Crystal; Symmetry; Method; Result
Ti7NbC4; R3m; r2SCAN+SOC; "unit cell volume (hexagonal axes) 484.6 Å³; number of atoms in the cell 36"
monoclinic K2Pt4Se3S3; Cm; PBE; "unit cell volume 607.0 Å³; number of formula units Z 2"